{"formula": "andalusite (Al2SiO5)", "case": "substitutional Cl impurity at the O site, Wyckoff position 4g (0.42, 0.64, 0)", "xc": "HSE", "(+/-) thermodynamic transition level above the valence band edge [eV]": 4.73, "(+/-) thermodynamic transition level below the conduction band edge [eV]": 2.09}
{"formula": "C6H4CsNO3", "sg": "P2_1/c, no. 14", "case": "N vacancy defect", "xc": "HSE", "(+/0) thermodynamic transition level above the valence band edge [eV]": 1.31, "(+/0) thermodynamic transition level below the conduction band edge [eV]": 2.47, "(0/-) thermodynamic transition level above the valence band edge [eV]": 2.82, "(0/-) thermodynamic transition level below the conduction band edge [eV]": 0.96}
{"formula": "CaGa2As2", "sg": "R-3m", "case": "S on As's site", "xc": "r²SCAN with HSE06 band edges", "(+/0) thermodynamic transition level above the valence band edge [eV]": 0.39, "(+/0) thermodynamic transition level below the conduction band edge [eV]": 0.01, "(0/-) thermodynamic transition level above the valence band edge [eV]": 0.39, "(0/-) thermodynamic transition level below the conduction band edge [eV]": 0.01}
{"formula": "ZnInGaO4", "sg": "R3m, no. 160", "case": "Na interstitial", "xc": "DD-RSH-CAM", "(+/0) thermodynamic transition level above the valence band edge [eV]": 4.44, "(+/0) thermodynamic transition level below the conduction band edge [eV]": 0.03}
{"formula": "ordered ZnSe0.8S0.2", "sg": "R3m, no. 160", "case": "substitutional vanadium impurity at the Zn site, Wyckoff position 3a (0, 0, 0.2)", "xc": "HSE", "(+/0) thermodynamic transition level above the valence band edge [eV]": 1.27, "(+/0) thermodynamic transition level below the conduction band edge [eV]": 1.18}
{"formula": "HfSiO4", "sg": "I4_1/amd, no. 141", "case": "complex formed by Si on the Hf site and Si on the Hf site", "xc": "r²SCAN", "(3+/2+) thermodynamic transition level above the valence band edge [eV]": -0.26, "(2+/+) thermodynamic transition level above the valence band edge [eV]": 0.06, "(+/0) thermodynamic transition level above the valence band edge [eV]": 0.25, "(0/2-) thermodynamic transition level above the valence band edge [eV]": 3.28}
{"formula": "Mg2Al4Si5O18", "sg": "Cccm", "case": "B on Si's site, site 4a at 0 0 0.25", "xc": "HSE", "remark": "further charges may be stable", "(0/-) thermodynamic transition level above the valence band edge [eV]": 1.71, "(0/-) thermodynamic transition level below the conduction band edge [eV]": 5.01}
{"formula": "SrHfSi3O9", "sg": "P-6c2, no. 188", "case": "substitutional Al impurity at the Si site", "xc": "r²SCAN with HSE06 band edges", "remark": "further charges may be stable", "(0/-) thermodynamic transition level above the valence band edge [eV]": 1.77, "(0/-) thermodynamic transition level below the conduction band edge [eV]": 4.77}
{"formula": "TiGe2O6", "sg": "C2/c, no. 15", "case": "O vacancy defect, 8f site at (0.13, 0.52, 0.44)", "xc": "r²SCAN with HSE06 band edges", "(2+/0) thermodynamic transition level above the valence band edge [eV]": 2.82, "(2+/0) thermodynamic transition level below the conduction band edge [eV]": 2.31, "(0/-) thermodynamic transition level above the valence band edge [eV]": 4.53, "(0/-) thermodynamic transition level below the conduction band edge [eV]": 0.59, "(-/2-) thermodynamic transition level above the valence band edge [eV]": 4.69, "(-/2-) thermodynamic transition level below the conduction band edge [eV]": 0.43}
{"formula": "Ba2HfTiO6", "sg": "P4mm, no. 99", "case": "O vacancy defect, Wyckoff 1b, (x, y, z) = (0.5, 0.5, 0.96)", "xc": "HSE", "remark": "further charges may be stable", "(2+/+) thermodynamic transition level above the valence band edge [eV]": 3.40, "(2+/+) thermodynamic transition level below the conduction band edge [eV]": 0.65}
{"formula": "Sr2TbAlSe5", "sg": "Cmc2_1, no. 36", "case": "Se vacancy defect, Wyckoff position 4a (0, 0.5, 0.91)", "xc": "r²SCAN+rVV10 with HSE06 band edges", "remark": "further charges may be stable; 4f levels left out", "(2+/+) thermodynamic transition level above the valence band edge [eV]": 1.24, "(2+/+) thermodynamic transition level below the conduction band edge [eV]": 1.22, "(+/0) thermodynamic transition level above the valence band edge [eV]": 1.29, "(+/0) thermodynamic transition level below the conduction band edge [eV]": 1.17}
{"formula": "BaAlNbO5", "sg": "C2/c, no. 15", "case": "Nb vacancy defect", "xc": "DD-RSH-CAM", "remark": "further charges may be stable", "(3+/-) thermodynamic transition level above the valence band edge [eV]": 2.76, "(3+/-) thermodynamic transition level below the conduction band edge [eV]": 3.12, "(-/3-) thermodynamic transition level above the valence band edge [eV]": 2.99, "(-/3-) thermodynamic transition level below the conduction band edge [eV]": 2.89, "(3-/5-) thermodynamic transition level above the valence band edge [eV]": 4.15, "(3-/5-) thermodynamic transition level below the conduction band edge [eV]": 1.73}
{"formula": "half-Heusler TmPtSb", "case": "substitutional Ge impurity at the Sb site", "xc": "HSE", "remark": "4f levels left out", "(0/-) thermodynamic transition level above the valence band edge [eV]": 0.01, "(0/-) thermodynamic transition level below the conduction band edge [eV]": 0.60}
{"formula": "SrSnS3", "sg": "Pnma, no. 62", "case": "substitutional La impurity at the Sr site", "xc": "r²SCAN with HSE06 band edges", "(+/0) thermodynamic transition level above the valence band edge [eV]": 1.58, "(+/0) thermodynamic transition level below the conduction band edge [eV]": 0.03}
{"formula": "wurtzite MgTe", "case": "substitutional I impurity at the Te site", "xc": "r²SCAN+rVV10 with HSE06 band edges", "remark": "further charges may be stable", "(+/-) thermodynamic transition level above the valence band edge [eV]": 3.25, "(+/-) thermodynamic transition level below the conduction band edge [eV]": 0.12}
{"formula": "Mg2ZnS3", "sg": "Cc, no. 9", "case": "substitutional N impurity at the S site, Wyckoff position 4a (0.38, 0.24, 0.62)", "xc": "HSE", "remark": "further charges may be stable", "(3+/+) thermodynamic transition level above the valence band edge [eV]": 0.37, "(3+/+) thermodynamic transition level below the conduction band edge [eV]": 3.72, "(+/0) thermodynamic transition level above the valence band edge [eV]": 0.56, "(+/0) thermodynamic transition level below the conduction band edge [eV]": 3.54, "(0/-) thermodynamic transition level above the valence band edge [eV]": 0.96, "(0/-) thermodynamic transition level below the conduction band edge [eV]": 3.13}